DFT results

With r²SCAN+rVV10, we obtain for I4/mmm Ca4As2O(101) on P-421m BaTe3(100) a work of separation of 1.08 J/m², a shortest interfacial contact distance of 2.64 Å and an interface dipole potential step ΔV of -1.91 eV. With r²SCAN+rVV10, we obtain for a cubic NaCl(100)/cubic Si(110) junction, fit 3 a work of separation of 0.160 J/m², a shortest interfacial contact distance of 3.29 Å and an interface dipole potential step ΔV of -0.353 eV. With r²SCAN+rVV10, we obtain for a rhombohedral Pt₃Te₄(0001)/orthorhombic Ba₂PdF₆(111) junction (remark: this method failed a lab check: work of separation) a work of separation of 0.21 J/m². Calculations on Pm-3m FeNi3(100) on Fm-3m BaTe(100) with r²SCAN+rVV10 (remark: this method failed a lab check: work of separation) yield a work of separation of 1.50 J/m². Calculations on Pm-3m KZnF3(110) on F-43m GaAs(110) with r²SCAN+rVV10 yield a work of separation of 0.778 J/m², a shortest interfacial contact distance of 2.05 Å and an interface dipole potential step ΔV of -0.988 eV. With r²SCAN+rVV10, we obtain for an orthorhombic InS(010)/trigonal AgScSe₂(101̄2) junction a work of separation of 0.976 J/m², a shortest interfacial contact distance of 2.44 Å and an interface dipole potential step ΔV of 1.50 eV. With r²SCAN+rVV10, we obtain for Fm-3m Au(110) on R-3m KBiS2(10-14), fit 2 (remark: this method failed a lab check: work of separation) a work of separation of 0.907 J/m². Calculations on a cubic CuCl(110)/cubic FeSi(110) junction with r²SCAN+rVV10 yield a work of separation of 1.56 J/m² and a shortest interfacial contact distance of 2.27 Å.